Simulation summary

Compound  Space group  Case  Functional  Result
orthorhombic MnCrCl4  Fdd2, #43  -  r2SCAN+U+rVV10  formation energy -1.5 eV per atom
rhombohedral GeBi2Te4  R-3m, #166  2D form, 1L  optB86b-vdW  cleavage energy 0.4 J/m²